Computed values

Q: What does derived from a search for surface states (r²SCAN) give for corundum-type In2O3 (space group R-3c) (remark: may differ on a face or cut of like energy)?
A: The bulk bandgap retention at the surface with a semilocal functional is 80 %.